With r2SCAN, we obtain for Sc₂NiIn₈ in No. 123 a cell volume per atom of 22 A^3/atom. Calculations on Ag3MoBr2Cl6 in C2/m with r2SCAN+U+rVV10 yield a cell volume per atom of 24 A^3/atom.